r²SCAN predicts that AgZn4 (space group #12) has a unit cell volume of 147.4 Å³ and a number of formula units Z of 2.

rev-vdW-DF2 gives WMoSe2Te2 (space group #187) a volume of the unit cell of 137.2 Å³ and a number of atoms in the cell of 6.

PET-MAD-S 1.6 (machine-learned potential) gives TiNbSi2 (space group #166) a volume of the unit cell (hexagonal axes, Z = 3) of 197.3 Å³.

LC-ωPBE gives NaPbIrH6 (space group #216) a unit cell volume of 405.2 Å³, a number of atoms in the cell of 36 and a volume per atom of 11.26 Å³.

PBEsol gives fcc gold a volume of the unit cell of 67.95 Å³ and a number of atoms in the cell of 4.

PBE gives BaSr2Pb3O9 (space group #123) a cell volume V of 247.1 Å³ and a number of formula units Z of 1.

SevenNet-l3i5 (machine-learned potential) gives Ru3NiGeSi3 (space group #6) a unit cell volume of 110.0 Å³ and a number of atoms in the cell of 8.

r²SCAN gives Pa2Am4O11 (space group C2) a volume of the unit cell (34 atoms) of 488.2 Å³ and a volume per atom of 14.36 Å³.

PBEsol predicts that Ti4WCN4 (space group #156) has a unit cell volume (10 atoms) of 98.29 Å³.

r²SCAN gives Tl4NpO5 (space group I4/m) a conventional cell volume of 388.4 Å³ and a number of atoms in the cell of 20.

r²SCAN predicts that KPrCdS3 (space group #160) has a unit cell volume (hexagonal axes, Z = 3) of 493.4 Å³.

r²SCAN predicts that HfRh4Zn3 (space group P4/mmm) has a conventional cell volume (8 atoms) of 113.3 Å³.

PBEsol+SOC predicts that TaAu3 (space group Fm-3m) has a volume of the unit cell of 269.7 Å³ and a number of formula units Z of 4.

CHGNet 0.3.0 (machine-learned potential) gives ZnS (space group P63/mmc) a volume of the conventional unit cell of 67.12 Å³ and a number of atoms in the cell of 4.

r2SCAN+rVV10 predicts that ZnAl2S4 (space group I-4) has a unit cell volume of 287.4 Å³ and a number of atoms in the cell of 14.

r²SCAN gives NiBe2 (space group #139) a cell volume of 50.82 Å³ and a number of formula units Z of 2.